Computed values

Q: What does r2SCAN with HSE06 band edges give for Li on Ca's site in CaWO4 (space group I41/a) (in the growth that favours it most)?
A: The formation energy (charge +1, Fermi level at VBM) is 2.06 eV, the formation energy (charge 0, Fermi level at VBM) is 2.50 eV and the formation energy (charge -1, Fermi level at VBM) is 3.50 eV.

Task: estimate the r2SCAN with HSE06 band edges result for a missing La atom (v_La) in La2MgTiO6 (space group P2_1/c) (at the chemical potential limit most favorable to the defect) (remark: further charges may be stable).
Answer: formation energy (charge +3, Fermi level at VBM) 3.10 eV, formation energy (charge +2, Fermi level at VBM) 2.94 eV, formation energy (charge +1, Fermi level at VBM) 3.88 eV, formation energy (charge 0, Fermi level at VBM) 5.23 eV, formation energy (charge -1, Fermi level at VBM) 6.47 eV and formation energy (charge -2, Fermi level at VBM) 7.14 eV

Task: estimate the r2SCAN with HSE06 band edges result for Sn vacancy in Zn2SnSiAs4 (space group I-4) (in the growth that favours it most) (remark: further charges may be stable).
Answer: formation energy (charge -4, Fermi level at VBM) 6.71 eV

Task: estimate the r2SCAN+rVV10 with HSE06 band edges result for a substitutional Ga impurity at the Ge site (Ga_Ge) in Ge4Te3Se (space group R3m) (9b site (0.16, 0.84, 0.33), under growth conditions most favorable to the defect).
Answer: formation energy (charge +1, Fermi level at VBM) 0.56 eV and formation energy (charge -1, Fermi level at VBM) 0.86 eV

Q: What does r2SCAN+rVV10 with HSE06 band edges give for a substitutional Sb impurity at the Bi site (Sb_Bi) in half-Heusler LaPdBi (at the chemical potential limit most favorable to the defect)?
A: The formation energy (charge 0, Fermi level at VBM) is 0.07 eV.

Q: What does r2SCAN+rVV10 with HSE06 band edges give for a substitutional Br impurity at the Cl site (Br_Cl) in C7H6Cl2N4 (space group P2_1/c) (4e site (0.21, 0.54, 0.84), in equilibrium with the decomposition products of the host)?
A: The formation energy (charge 0, Fermi level at VBM) is 1.27 eV.

Q: What does r2SCAN with HSE06 band edges give for Al on Bi's site in Bi2Al4O9 (space group Pbam) (in the growth that favours it most) (remark: further charges may be stable)?
A: The formation energy (charge 0, Fermi level at VBM) is 1.63 eV and the formation energy (charge -1, Fermi level at VBM) is 5.85 eV.

Q: What does r2SCAN with HSE06 band edges give for a substitutional Al impurity at the Zn site (Al_Zn) in brannerite-type ZnV2O6 (at the chemical potential limit most favorable to the defect) (remark: further charges may be stable)?
A: The formation energy (charge +1, Fermi level at VBM) is -2.09 eV.

Task: estimate the r2SCAN with HSE06 band edges result for a substitutional Ti impurity at the Al site (Ti_Al) in Rh2O3(II)-type Al2O3 (at the chemical potential limit most favorable to the defect).
Answer: formation energy (charge +1, Fermi level at VBM) -2.91 eV, formation energy (charge -1, Fermi level at VBM) 7.54 eV and formation energy (charge -2, Fermi level at VBM) 15.76 eV

Q: What does r2SCAN with HSE06 band edges give for a substitutional Sn impurity at the In site (Sn_In) in AgCuIn2S4 (space group I-42m) (at the chemical potential limit most favorable to the defect) (remark: further charges may be stable)?
A: The formation energy (charge +1, Fermi level at VBM) is -0.30 eV.

Task: estimate the r2SCAN+rVV10 with HSE06 band edges result for a substitutional Al impurity at the Sn site (Al_Sn) in Ag2CdSnSeS3 (space group Cm) (at the chemical potential limit most favorable to the defect).
Answer: formation energy (charge +1, Fermi level at VBM) 1.77 eV, formation energy (charge 0, Fermi level at VBM) 1.05 eV and formation energy (charge -1, Fermi level at VBM) 1.11 eV

Task: estimate the r2SCAN with HSE06 band edges result for Se on Sb's site in marcasite-type RuSb2 (space group Pnnm) (in the growth that favours it most) (remark: further charges may be stable).
Answer: formation energy (charge +1, Fermi level at VBM) 0.11 eV

Task: estimate the r2SCAN with HSE06 band edges result for interstitial Cr in diamond cubic Si (space group Fd-3m) (in the growth that favours it most).
Answer: formation energy (charge +3, Fermi level at VBM) 2.74 eV, formation energy (charge +2, Fermi level at VBM) 2.14 eV, formation energy (charge +1, Fermi level at VBM) 1.80 eV, formation energy (charge 0, Fermi level at VBM) 2.81 eV, formation energy (charge -1, Fermi level at VBM) 4.08 eV and formation energy (charge -2, Fermi level at VBM) 5.93 eV

Task: estimate the r2SCAN+rVV10 with HSE06 band edges result for interstitial H in Sr2ZnP2 (space group Cmc21) (in the growth that favours it most).
Answer: formation energy (charge +1, Fermi level at VBM) 0.45 eV and formation energy (charge -1, Fermi level at VBM) 2.02 eV

Task: estimate the r2SCAN with HSE06 band edges result for a substitutional F impurity at the S site (F_S) in Mg5CdS6 (space group C2/m) (most favourable growth environment for this defect, position 4i, (x, y, z) = (0.24, 0, 0.76)).
Answer: formation energy (charge +1, Fermi level at VBM) -0.65 eV and formation energy (charge -1, Fermi level at VBM) 4.84 eV

Task: estimate the r2SCAN+rVV10 with HSE06 band edges result for Se on Al's site in Ag2Al2TeSe3 (space group C2) (in the growth that favours it most) (remark: further charges may be stable).
Answer: formation energy (charge +2, Fermi level at VBM) 2.48 eV, formation energy (charge +1, Fermi level at VBM) 2.00 eV, formation energy (charge 0, Fermi level at VBM) 2.61 eV, formation energy (charge -1, Fermi level at VBM) 3.55 eV, formation energy (charge -2, Fermi level at VBM) 5.65 eV and formation energy (charge -3, Fermi level at VBM) 7.56 eV

Q: What does r2SCAN with HSE06 band edges give for an In interstitial (In_i) in CaIn2S4 (space group Cccm) (at the chemical potential limit most favorable to the defect) (remark: further charges may be stable)?
A: The formation energy (charge +3, Fermi level at VBM) is -2.14 eV, the formation energy (charge +2, Fermi level at VBM) is -1.51 eV, the formation energy (charge +1, Fermi level at VBM) is -0.84 eV and the formation energy (charge 0, Fermi level at VBM) is 2.24 eV.

Task: estimate the r2SCAN with HSE06 band edges result for a substitutional Pm impurity at the Na site (Pm_Na) in Na2BeSiO4 (space group P2_1/c) (4e position (0.0, 0.21, 0.11), grown under conditions most conducive to this defect) (remark: further charges may be stable).
Answer: formation energy (charge +2, Fermi level at VBM) -6.79 eV, formation energy (charge +1, Fermi level at VBM) -1.43 eV and formation energy (charge 0, Fermi level at VBM) 4.87 eV

Q: What does r2SCAN with HSE06 band edges give for a substitutional Mg impurity at the Cd site (Mg_Cd) in B1 CdO (at the chemical potential limit most favorable to the defect)?
A: The formation energy (charge +2, Fermi level at VBM) is 0.88 eV.

Q: What does r2SCAN+rVV10 with HSE06 band edges give for a substitutional Cl impurity at the O site (Cl_O) in CuAsO4 (space group C2/m) (Wyckoff position 4i (0.15, 0, 0.59), chemical potentials set by the decomposition products) (remark: further charges may be stable)?
A: The formation energy (charge +1, Fermi level at VBM) is 0.99 eV.

Task: estimate the r2SCAN with HSE06 band edges result for Al on Be's site in Be4Te3Se (space group P-4m2) (site 2g at 0 0.5 0.61, in the growth that favours it most) (remark: further charges may be stable).
Answer: formation energy (charge +1, Fermi level at VBM) -0.77 eV and formation energy (charge -1, Fermi level at VBM) 4.12 eV

Q: What does r2SCAN with HSE06 band edges give for the Ag interstitial (Ag_i) in wurtzite AlN (space group P6_3mc) (at the chemical potential limit most favorable to the defect)?
A: The formation energy (charge +3, Fermi level at VBM) is 4.85 eV, the formation energy (charge +2, Fermi level at VBM) is 4.97 eV, the formation energy (charge +1, Fermi level at VBM) is 6.18 eV, the formation energy (charge 0, Fermi level at VBM) is 10.55 eV, the formation energy (charge -1, Fermi level at VBM) is 15.43 eV and the formation energy (charge -2, Fermi level at VBM) is 21.39 eV.

Q: What does r2SCAN+rVV10 with HSE06 band edges give for a substitutional Sb impurity at the Sn site (Sb_Sn) in MgSnAsP (space group I2_12_12_1) (at the chemical potential limit most favorable to the defect)?
A: The formation energy (charge +1, Fermi level at VBM) is 0.12 eV, the formation energy (charge 0, Fermi level at VBM) is 1.44 eV and the formation energy (charge -1, Fermi level at VBM) is 3.14 eV.

Task: estimate the r2SCAN+rVV10 with HSE06 band edges result for interstitial Li in Hg(NO3)(OH) (space group P21/c) (in equilibrium with the phases into which the crystal would decompose) (remark: further charges may be stable).
Answer: formation energy (charge +1, Fermi level at VBM) -1.06 eV